With r2SCAN, we obtain for ZrSnO4 [#13] a mass that the first step gives off as O2 of 11.7 %.